Calculated properties

compound	symmetry	theory	isochoric specific heat at 298 K [J/(g K)]
V₃CrMg₂O₈	R3̄	r2SCAN+U	0.664
ordered Cd₀.₅Zn₀.₅Te	I4̄2d	r2SCAN+rVV10	0.223
ordered In₀.₅Ga₀.₅AlO₃	C2/c	DFT (r2SCAN)	0.521
UNa₂Br₆	P3̄m1	r2SCAN+U	0.287
BaGaH5	P21	DFT (r2SCAN)	0.446
InCs₆As₃	P2₁/m	r2SCAN+rVV10	0.216
ZnCuLaP₂	P3m1	DFT (r2SCAN)	0.351
Ba2SrI6	P-62m	r2SCAN+rVV10	0.197